DFT results

In$_2$Ga$_3$P$_3$As$_2$ (R3m, no. 160)
functional: PET-OMAD-S (machine-learned potential)
unit cell volume (hexagonal axes): 697.7 Å³
number of formula units Z: 3

L12 Pt$_3$In (Pm-3m, no. 221)
functional: PET-OMAD-S (machine-learned potential)
unit cell volume (Z = 1): 63.59 Å³